Computed values

LaFe2Si (R-3m) | r2SCAN | ⟨q_Bader⟩(La) 1.38 e | ⟨q_Bader⟩(Fe) -0.39 e | ⟨q_Bader⟩(Si) -0.59 e
germanium(II) sulfide (P212121) | r2SCAN | ⟨q_Bader⟩(Ge) 0.87 e | ⟨q_Bader⟩(S) -0.87 e
ZrTiAl (P63/mmc) | r2SCAN | ⟨q_Bader⟩(Zr) 0.71 e | ⟨q_Bader⟩(Ti) 0.63 e | ⟨q_Bader⟩(Al) -1.34 e
Na2HgIn3 (Pmm2) | r2SCAN | ⟨q_Bader⟩(Na) 0.81 e | ⟨q_Bader⟩(Hg) -0.69 e | ⟨q_Bader⟩(In) -0.31 e
C16H6AuCuF10N2 (P1) | r2SCAN+rVV10 | ⟨q_Bader⟩(Cu) 0.78 e | ⟨q_Bader⟩(Au) 0.14 e | ⟨q_Bader⟩(C) 0.49 e | ⟨q_Bader⟩(N) -1.39 e | ⟨q_Bader⟩(H) 0.13 e | ⟨q_Bader⟩(F) -0.68 e
Li2Cu2PuS4 (C2/m) | r2SCAN | ⟨q_Bader⟩(Li) 0.91 e | ⟨q_Bader⟩(Cu) 0.47 e | ⟨q_Bader⟩(Pu) 1.85 e | ⟨q_Bader⟩(S) -1.15 e
In4GaBr5 (I4/m) | r2SCAN+rVV10 | ⟨q_Bader⟩(In) 0.71 e | ⟨q_Bader⟩(Ga) 0.66 e | ⟨q_Bader⟩(Br) -0.70 e
ZrRh2 (C2/m) | r2SCAN | ⟨q_Bader⟩(Zr) 1.67 e | ⟨q_Bader⟩(Rh) -0.84 e